Calculated properties

| Crystal | Symmetry | Theory | Remark | Result |
|---|---|---|---|---|
| WCo4Rh4 | Cm | DFT-HSE06 | - | cell volume (Z = 2) 240.8 Å³; volume per atom 13.38 Å³ |
| cubic CuPt3Al8 | Pm-3m | OFR2 | - | unit cell volume 200.3 Å³; number of atoms in the cell 12; volume per atom 16.70 Å³ |
| rhombohedral CeMoN3 | R-3c | DFT-r2SCAN | - | cell volume (hexagonal axes, 30 atoms) 363.9 Å³ |
| NaCl-type BAs | - | DFT-PBEsol | - | cell volume (8 atoms) 95.99 Å³ |
| rhombohedral Sr2SSe | R-3m | r²SCAN-L | - | volume of the unit cell (hexagonal axes, 12 atoms) 347.0 Å³ |
| In5AlP4As2 | P3m1 | MACE-MPA-0 (machine-learned potential) | - | conventional cell volume (Z = 1) 318.3 Å³ |
| Cd4Hf3SnO12 | P-1 | DFT-PBEsol | - | conventional cell volume (20 atoms) 245.2 Å³ |
| tetragonal TlGaSe2 | I4/mcm | PBEsol0 | - | cell volume V (16 atoms) 405.0 Å³ |
| orthorhombic Ta6NiPt3 | Amm2 | EAM (force field) | - | conventional cell volume 334.9 Å³; number of formula units Z 2 |
| tetragonal CoNiCu | P4mm | DFT-PBEsol | - | cell volume (Z = 2) 64.24 Å³ |
| orthorhombic Ta9Si4B | Fmmm | DFT-r2SCAN | - | conventional cell volume 1726 Å³; number of formula units Z 8; volume per atom 15.41 Å³ |
| monoclinic Pd3NiSiGe3 | Pm | DFT-r2SCAN | - | cell volume 121.0 Å³; number of atoms in the cell 8 |
| orthorhombic CoPtB | Fdd2 | DFT-r2SCAN | - | unit cell volume (Z = 16) 526.6 Å³ |
| rhombohedral GaF3 | R-3m | DFT-r2SCAN | doubtful: two programs disagree under PBEsol | cell volume V (hexagonal axes) 161.1 Å³; number of formula units Z 3 |
| tetragonal Fe7Zn | P4/mmm | DFT-r2SCAN | - | unit-cell volume 95.68 Å³; number of formula units Z 1 |
| tetragonal ScCu2 | I4/mmm | DFT-PBE | - | volume of the conventional unit cell (Z = 2) 91.94 Å³; volume per atom 15.32 Å³ |
| tetragonal Li2BaCoO4 | I-42m | r²SCAN+U | - | cell volume V 207.4 Å³; number of atoms in the cell 16 |
| orthorhombic HfZr7Au8In4 | Amm2 | DFT-PBEsol | - | unit cell volume 791.8 Å³; number of formula units Z 2; volume per atom 19.80 Å³ |
| Cd2GeSiO6 | R3 | SevenNet-0+D3(BJ) (machine-learned potential) | - | conventional cell volume (hexagonal axes) 331.1 Å³; number of atoms in the cell 30 |
| cubic RhGe | F-43m | DFT-PBE | - | conventional cell volume 167.3 Å³; number of formula units Z 4 |
| triclinic Al4B2N2As3P | P1 | DFT-PBEsol | - | volume of the unit cell (12 atoms) 178.0 Å³; volume per atom 14.83 Å³ |
| HoMn6Ge6 | P6/mmm | DFT-r2SCAN | - | unit cell volume (13 atoms) 188.8 Å³ |
| monoclinic Cs2PaI4Br2 | C2/m | r²SCAN+rVV10 | - | unit-cell volume 778.0 Å³; number of formula units Z 2; volume per atom 43.22 Å³ |
| P3Cl14Br | I4/m | DFT-r2SCAN | - | unit cell volume 950.3 Å³; number of atoms in the cell 36 |
| trigonal C7Si | P3m1 | PET-OMAD-S (machine-learned potential) | - | conventional cell volume (Z = 1) 53.93 Å³ |
| orthorhombic Li3H2F | Immm | PBE0-1/3+SOC | - | cell volume V 95.97 Å³; number of formula units Z 2 |
| rhombohedral Pb5SnZnSe7 | R3m | PET-OMAD-S (machine-learned potential) | - | cell volume (hexagonal axes) 1113 Å³; number of atoms in the cell 42 |
| cubic LaAc3 | Pm-3m | PET-OMat-S (machine-learned potential) | - | cell volume V 171.8 Å³; number of formula units Z 1 |
| monoclinic Pa2GeO6 | C2/c | DFT-r2SCAN | - | conventional cell volume (Z = 4) 532.4 Å³; volume per atom 14.79 Å³ |
| monoclinic Sr2Sn2Se3S | Cm | DFT-r2SCAN | - | unit cell volume 467.2 Å³; number of formula units Z 2; volume per atom 29.20 Å³ |
| trigonal Nb2PbC | P-3m1 | DFT-r2SCAN | - | unit cell volume 144.1 Å³; number of formula units Z 2; volume per atom 18.01 Å³ |
| orthorhombic Mg2ScTa | Pmm2 | DFT-PBEsol | - | cell volume (Z = 1) 80.47 Å³ |